We ran r²SCAN+U on URb2Cl6 in No. 14 and found that its mean Bader charge (Rb) is 0.89 e, its mean Bader charge (U) is 2.42 e and its mean Bader charge (Cl) is -0.70 e. We ran DFT-r2SCAN on Ga2Ag4Ba in No. 65 and found that its density is 7.73 g/cm³, its energy above competing phases is 25 meV/atom, its cohesive energy is 2.97 eV/atom and its states at Fermi level is 0.37 per eV per atom. When MoSbF6 in No. 147 is calculated with DFT (LDA) (remark: not the ground state; doubtful: it includes the strain energy of another functional's geometry), the formation energy is -2.32 eV per atom. When Mn4Nb2O9 in P-3c1 is calculated with r²SCAN+U, the elastic constant (C11) is 251 GPa, the elastic constant (C12) is 137 GPa, the elastic constant (C13) is 98.6 GPa, the elastic constant (C33) is 231 GPa, the elastic constant (C44) is 43.9 GPa and the elastic constant (C14) is 9.7 GPa. When W2HfO8 in No. 198 is calculated with r²SCAN shifted to the HSE06 gap, the refractive index at long wavelengths is 1.85, the electronic permittivity is 3.44, the refractive index at 589 nm is 1.89, the Abbe number is 32, the onset of direct absorption at 1 per μm is 5.53 eV and the theoretical onset above band gap is 0.07 eV. We ran DFT-r2SCAN on LaCu2GaSn in P4/nmm and found that its interband ε2 (0.5 eV) is 62, its interband ε2 (0.75 eV) is 30, its interband ε2 (1 eV) is 23, its interband ε2 (1.25 eV) is 18, its interband ε2 (1.5 eV) is 15 and its interband ε2 (2 eV) is 13. We ran DFT-r2SCAN on Nb2Co4P3 in P-62m and found that its states at the Fermi level per eV per atom of its element (Nb 4d) is 0.60, its states at the Fermi level per eV per atom of its element (Co 3d) is 0.38 and its states at the Fermi level per eV per atom of its element (P 3p) is 0.072. We ran DFT-r2SCAN on TaAuF6 in No. 148 (remark: elastically unstable) and found that its elastic constant (C15) is 1.5 GPa. We ran r²SCAN+U on the (110) surface of Li2MnHfO4 in P4122 and found that its surface energy is 0.93 J/m². We ran DFT-r2SCAN on Mg2Pb3Se5 in No. 166 (lattice parameters set to Pb3Cd2Se5 values) and found that its mean distance to the nearest neighbour is 2.959 Å and its mean distance from the Mg site to its 6 nearest neighbours is 2.858 Å. We ran DFT-HSE06 on Cu4Zr3Ge2 in No. 189 and found that its density of states within about 0.2 eV of the Fermi level is 0.291 states/eV per atom. We ran DFT-r2SCAN on FeYbGe in No. 12 and found that its largest spin moment within a sphere is 2.77 μB. We ran r²SCAN+rVV10 with HSE06 band edges on a fluorine dopant on a selenium site in Sn2Zr3Se8 in No. 12 (4i position, fractional coordinates 0.38, 0, 0.56) and found that its transition level above valence band (+1/0) is 0.90 eV and its transition level below conduction band (+1/0) is 0.00 eV. When Sn2RhBaGe in No. 107 is calculated with DFT-r2SCAN, the elastic constant (C11) is 106 GPa, the elastic constant (C12) is 50.3 GPa, the elastic constant (C13) is 51.2 GPa, the elastic constant (C33) is 117 GPa, the elastic constant (C44) is 33.0 GPa and the elastic constant (C66) is 37.3 GPa. We ran RPBE on the (0001) surface of D019 Fe3Sn in P63/mmc (slab: large) and found that its adsorption energy of COOH by RPBE is -0.54 eV, its adsorption energy of HCOO by RPBE is -1.14 eV and its adsorption energy of COOH less that of HCOO by RPBE is 0.60 eV. When In2Sr3As4 in No. 15 is calculated with r²SCAN+rVV10, the shear modulus is 25.6 GPa, the Young's modulus is 64.7 GPa, the Poisson ratio is 0.26, the density is 5.05 g/cm³, the hydrostatic bulk modulus is 44.7 GPa and the universal anisotropy index is 0.61.